According to DFT-r2SCAN, SrAlSiN3 (P21) has a formation enthalpy of -1.47 eV per atom.
At the DFT-r2SCAN level, AgAlS4Si (No. 82) (at T = 300 K) shows a κL,a of 2.8 W/m-K, a LTC along the b-axis of 2.8 W/m-K and a lattice thermal conductivity along the c axis of 2.7 W/m-K.
At the DFT-PBEsol level, O4SiZr (No. 125) shows a softest optical mode frequency at q = 0 (negative if unstable) of 167.9 cm⁻¹, a Tr(κL)/3 at 300 K of 14.28 W/m-K, a κph(300 K) perpendicular to the c axis of 12.78 W/m-K, a κph ∥ c at 300 K of 17.30 W/m-K and a directionally averaged lattice thermal conductivity at 300 K without isotope scattering of 14.58 W/m-K. As measured, O4SiZr (zircon, I41/amd) has a thermal conductivity of 5.02 W/(m K) (ceramic, 298 K), a thermal conductivity of 0.0401 W/(cm K) (single crystal, in the basal plane, 318.7 K, natural crystal with some impurity) and a thermal conductivity of 4.05 W/(m K) (single crystal, along c, 311 K, natural mineral, high vacuum apparatus).
According to DFT-r2SCAN, Ti3O3N2 (Cmc21) (at 600 K) has a κL,a of 4.8 W/m-K, a LTC along the b-axis of 4.0 W/m-K and a lattice thermal conductivity along the c axis of 4.4 W/m-K.
At the r²SCAN+rVV10 level, anti-K2NiF4-type Br2K4O shows a convex hull distance ΔE_hull of 2 meV per atom, an atomization energy per atom of 3.01 eV per atom and a volumetric mass density of 2.60 g/cm3.
According to r²SCAN with HSE06 band edges, a phosphorus atom occupying a silicon lattice site (P_Si) in O7S3Si2Y4 (No. 141) (at the allowed chemical potentials that minimize its formation energy) has a formation energy in the +1 charge state with the Fermi level at the valence band maximum of -0.74 eV and a formation energy in the -1 charge state with the Fermi level at the valence band maximum of 4.93 eV.
According to r²SCAN with spin–orbit coupling, electrons in the conduction band of BiS3Sc (No. 11) (remark: The undoped crystal's own electrons and holes change the coefficient by 10 μV/K or more up to 10¹⁸ per cm³ at 900 K, and the second set's often at heavier doping and lower temperature too. Those values hang on the gap, and on giving electrons and holes the same relaxation time. r2SCAN usually makes a gap too narrow. HSE06 gives these bands a gap of 1.39 eV) has a Seebeck coefficient (1e+18 cm⁻³ doping, 300 K) of -546 μV K⁻¹, a Seebeck coefficient (1e+19 cm⁻³ doping, 300 K) of -349 μV K⁻¹, a Seebeck coefficient (1e+20 cm⁻³ doping, 300 K) of -160 μV K⁻¹ and a Seebeck coefficient (1e+21 cm⁻³ doping, 300 K) of -21 μV K⁻¹.
At the DFT-r2SCAN level, HfGaAl (Cmmm) shows a position of the reflectivity dip of 670 nm and a reflectivity at the dip of 53 %.
According to DFT-r2SCAN, Mg5NbIr6 (Immm) has a formation enthalpy of -0.49 eV per atom.
At the r²SCAN+rVV10 level, BP(100) on top of NaScO2(10-14) shows a shortest interfacial contact distance of 1.36 angstrom and a dipole-induced potential shift at the interface of 2.31 eV.
According to DFT-r2SCAN, AuBaS3Sc (No. 11) has a modulus of rigidity of 26.7 GPa, an E-modulus of 69.4 GPa, a Poisson ratio (ν) of 0.30, a volumetric mass density of 5.67 g/cm3, a bulk modulus of 56.8 GPa and a universal anisotropy index A^U of 1.0.
At the r²SCAN+rVV10 level, C17H20Br2O (No. 4) shows a 4p-projected electron count per Br site in the occupied bands of 5.1 and an occupied Br 4p band centre relative to the VBM of -2.33 eV.
According to r²SCANh, InNbO3 (R-3) has an electronic dielectric constant of 5.28, a min ω_opt(Γ) of 58 cm⁻¹ and a highest Γ-point phonon frequency including LO–TO splitting of 789 cm⁻¹.
At the DFT-r2SCAN level, F8Li2NbSr (No. 82) shows a conduction-band effective mass of 8.70 mₑ.
At the DFT-PBEsol level, BaAlSnH (P3m1) shows a bulk modulus of 43 GPa.
According to r²SCAN with spin–orbit coupling, holes in the valence band of NbO4Sb (No. 52) has a Seebeck coefficient (1e+18 cm⁻³ doping, 900 K) of 777 μV K⁻¹, a Seebeck coefficient (1e+19 cm⁻³ doping, 900 K) of 579 μV K⁻¹, a Seebeck coefficient (1e+20 cm⁻³ doping, 900 K) of 380 μV K⁻¹ and a Seebeck coefficient (1e+21 cm⁻³ doping, 900 K) of 181 μV K⁻¹.